r2SCAN+rVV10 predicts that TlCu2SnBr8 [P-1, No. 2] has a hole DOS effective mass of 6.4 mₑ, a valence-band effective DOS at 300 K of 4e+20 per cm³ and a spacing between the uppermost valence band and the next one of like spin of 0.10 eV. r2SCAN+rVV10 predicts that CaAu2F12 [C2, No. 5] has a hole DOS effective mass of 18 mₑ, a valence-band effective DOS at 300 K of 1.9e+21 per cm³ and an energy offset between the first and second valence bands of 0.01 eV. r2SCAN+rVV10 gives Zn3(TeO3)2Cl2 [C2/m, No. 12] a hole DOS effective mass of 4.8 mₑ, a valence-band effective DOS at 300 K of 2.6e+20 per cm³ and an energy offset between the first and second valence bands of 0.27 eV. r2SCAN+rVV10 predicts that C10H14N3NaO5S [P-1] has a hole DOS effective mass of 13 mₑ, a valence-band effective DOS at 300 K of 1.2e+21 per cm³ and an energy offset between the first and second valence bands of 0.03 eV. r2SCAN+rVV10 predicts that AgAs15 [P-1, No. 2] has a hole DOS effective mass of 0.79 mₑ, a valence-band effective DOS at 300 K of 1.8e+19 per cm³ and an energy offset between the first and second valence bands of 0.24 eV. r2SCAN+rVV10 predicts that Nb2SiTe4 [P-1] has a hole DOS effective mass of 1.6 mₑ, a valence-band effective DOS at 300 K of 4.9e+19 per cm³ and an energy offset between the first and second valence bands of 0.67 eV. r2SCAN+rVV10 gives Li2Pb2O3 [P2_1/c, No. 14] a hole DOS effective mass of 4.0 mₑ, a valence-band effective DOS at 300 K of 2e+20 per cm³ and an energy offset between the first and second valence bands of 0.13 eV. r2SCAN+rVV10 predicts that CoSb2Se4 [C2/m, No. 12] has a hole DOS effective mass of 1.1 mₑ, a valence-band effective DOS at 300 K of 3e+19 per cm³ and a spacing between the uppermost valence band and the next one of like spin of 0.25 eV. r2SCAN+U+rVV10 gives Cr2O5 [Pmmn] a hole DOS effective mass of 15 mₑ, a valence-band effective DOS at 300 K of 1.5e+21 per cm³ and a spacing between the uppermost valence band and the next one of like spin of 0.00 eV. DFT-r2SCAN gives PdAuF6 [P2_1/c, No. 14] a hole DOS effective mass of 3.5 mₑ, a valence-band effective DOS at 300 K of 1.7e+20 per cm³ and a spacing between the uppermost valence band and the next one of like spin of 0.24 eV. r2SCAN+rVV10 gives C3H14FGe2InN2O7 [P-1, No. 2] a hole DOS effective mass of 13 mₑ, a valence-band effective DOS at 300 K of 1.2e+21 per cm³ and an energy offset between the first and second valence bands of 0.02 eV. r2SCAN+U+rVV10 predicts that MgVBr4 [P2/m] has a hole DOS effective mass of 18 mₑ, a valence-band effective DOS at 300 K of 1.9e+21 per cm³ and a spacing between the uppermost valence band and the next one of like spin of 0.00 eV. r2SCAN+rVV10 predicts that InHCl4 [C2/c, No. 15] has a hole DOS effective mass of 10 mₑ, a valence-band effective DOS at 300 K of 8.1e+20 per cm³ and an energy offset between the first and second valence bands of 0.00 eV. r2SCAN+rVV10 predicts that In2(C2O4)(SeO3)2·4H2O [P-1, No. 2] has a hole DOS effective mass of 4.1 mₑ, a valence-band effective DOS at 300 K of 2.1e+20 per cm³ and an energy offset between the first and second valence bands of 0.31 eV. r2SCAN+rVV10 predicts that TaIrS4 [Pmn2_1, No. 31] has a hole DOS effective mass of 3.2 mₑ, a valence-band effective DOS at 300 K of 1.5e+20 per cm³ and an energy offset between the first and second valence bands of 0.00 eV. r2SCAN+rVV10 gives Hg4AsI5 [Cmce, No. 64] a hole DOS effective mass of 1.2 mₑ, a valence-band effective DOS at 300 K of 3.5e+19 per cm³ and an energy offset between the first and second valence bands of 0.00 eV. r2SCAN+rVV10 gives HoTe2O5Cl [P-1, No. 2] a hole DOS effective mass of 1.6 mₑ, a valence-band effective DOS at 300 K of 5.2e+19 per cm³ and an energy offset between the first and second valence bands of 0.06 eV. r2SCAN+rVV10 predicts that YSeBr [Pmmn, No. 59] has a hole DOS effective mass of 1.9 mₑ, a valence-band effective DOS at 300 K of 6.4e+19 per cm³ and an energy offset between the first and second valence bands of 0.03 eV. r2SCAN+rVV10 gives TaSe2 [C2/m, No. 12] a hole DOS effective mass of 1.8 mₑ, a valence-band effective DOS at 300 K of 6e+19 per cm³ and an energy offset between the first and second valence bands of 1.15 eV. r2SCAN+rVV10 gives Ag2RuBr4F2 [C2/m, No. 12] a hole DOS effective mass of 6.0 mₑ, a valence-band effective DOS at 300 K of 3.7e+20 per cm³ and a spacing between the uppermost valence band and the next one of like spin of 0.18 eV. r2SCAN+rVV10 gives Au4AtCl3 [Cmm2, No. 35] a hole DOS effective mass of 1.0 mₑ, a valence-band effective DOS at 300 K of 2.5e+19 per cm³ and an energy offset between the first and second valence bands of 0.42 eV. r2SCAN+rVV10 predicts that Ti(HAsO4)2·H2O [P2_1/c, No. 14] has a hole DOS effective mass of 14 mₑ, a valence-band effective DOS at 300 K of 1.3e+21 per cm³ and an energy offset between the first and second valence bands of 0.00 eV.